DFT results

r2SCAN+rVV10 gives the tin ruthenium selenide Sn2RuSe6 (space group P3m1, No. 156) a total spin moment of 0.00 μB/formula unit.
r2SCAN+rVV10 gives the lanthanum magnesium silicide La2MgSi2 (space group P4/mbm, No. 127) a total spin moment of 0.00 μB/formula unit.
PBE+U gives EuPt4Ga4 (space group P63/mmc) (remark: another spin order may be lower) a total spin moment of 7.13 μB/formula unit.
HSE06 hybrid DFT predicts that monoclinic magnesium tungsten oxide has a total spin moment of 0.00 μB/formula unit.